r²SCAN gives AgNa2S3Sb (space group P21/m, monoclinic) a magnetic moment of 0.00 μB per formula unit.
LDA gives TaMo3S5Se3 (space group P3m1) (remark: doubtful) a magnetic moment of 0.00 μB per formula unit.
PBE+U predicts that MnO6SnV2 (space group P21/m, monoclinic) (remark: another spin order may be lower) has a magnetic moment of 1.0 μB per formula unit.
r²SCAN predicts that GeOsPr (space group P4/nmm, tetragonal) (remark: 4f moments left out) has a magnetic moment of 0.00 μB per formula unit.
r²SCAN predicts that Li2BeO2 (space group P3221) has a magnetic moment of 0.00 μB per formula unit.
r²SCAN predicts that Ir7Si4 (space group R-3m) has a magnetic moment of 0.00 μB per formula unit.
r2SCAN+rVV10 gives Cl4Cs2Hg (space group P21/m, monoclinic) a magnetic moment of 0.00 μB per formula unit.
r²SCAN predicts that La3O12Ti4 (space group Im-3, cubic) has a magnetic moment of 0.00 μB per formula unit.
r²SCAN predicts that CuIr2O6 (space group P321) has a magnetic moment of 2.31 μB per formula unit.
HSE06 predicts that ZnInGaGeN4 (space group I-4) has a magnetic moment of 0.00 μB per formula unit.
r²SCAN gives KSbTeO6 (space group P312) a magnetic moment of 0.00 μB per formula unit.
r²SCAN gives F6Li2Pb (space group Fddd, orthorhombic) a magnetic moment of 0.00 μB per formula unit.
r²SCAN gives Au3Pd4V (space group I4/mmm, tetragonal) a magnetic moment of 0.00 μB per formula unit.
r2SCAN+U predicts that F9K3Ni2Zn (space group P4/mmm, tetragonal) has a magnetic moment of 0.00 μB per formula unit.
r²SCAN gives LaZn3N3 (space group P63/mmc) a magnetic moment of 0.00 μB per formula unit.
r2SCAN+rVV10 predicts that As3Cr2Y (space group Cmcm, orthorhombic) has a magnetic moment of 0.2 μB per formula unit.
BEEF-vdW gives Co2Fe3Ni2Ru (space group Fmm2, orthorhombic) (remark: another spin order may be lower) a magnetic moment of 10.69 μB per formula unit.
HSE06 gives Bi6Br4O6Te (space group Amm2, orthorhombic) a magnetic moment of 0.00 μB per formula unit.
r²SCAN gives In4K2O7 (space group P-31m, trigonal) a magnetic moment of 0.00 μB per formula unit.
GAM predicts that Ba2CuSeO6 (space group Fm-3m) (remark: another spin order may be lower) has a magnetic moment of 1.00 μB per formula unit.
rev-vdW-DF2 gives ClCrS (space group P3m1, trigonal) a magnetic moment of 3.0 μB per formula unit.
r2SCAN+rVV10 gives BiMgPo (space group R-3m, rhombohedral) a magnetic moment of 0.00 μB per formula unit.
r²SCAN gives RbSb2Zn2 (space group Pnma, orthorhombic) a magnetic moment of 0.00 μB per formula unit.
r2SCAN+rVV10 predicts that BiSc6Te5 (space group C2/m, monoclinic) has a magnetic moment of 0.00 μB per formula unit.
r²SCAN predicts that Fe8Pt (space group I4/mmm, tetragonal) has a magnetic moment of 22.33 μB per formula unit.
r²SCAN gives ZrRuSi (space group P-62m) a magnetic moment of 0.00 μB per formula unit.
r²SCAN predicts that As3Ba2PRh4 (space group P4mm, tetragonal) has a magnetic moment of 0.00 μB per formula unit.
PBE+U gives Cr2LaO7Sr2 (space group I4mm, tetragonal) (remark: another spin order may be lower) a magnetic moment of 5.00 μB per formula unit.
r²SCAN gives FePTa4 (space group P4/mcc, tetragonal) (remark: the magnetic order is undecided) a magnetic moment of 0.00 μB per formula unit.
HSEsol gives Mg8Zn8Si16BiAs31 (space group P1) a magnetic moment of 0.00 μB per formula unit.
r²SCAN predicts that Al7B16Zr6 (space group P-3m1, trigonal) has a magnetic moment of 0.00 μB per formula unit.
PBE gives Au2Ge7Ni4 (space group C2/m, monoclinic) a magnetic moment of 0.00 μB per formula unit.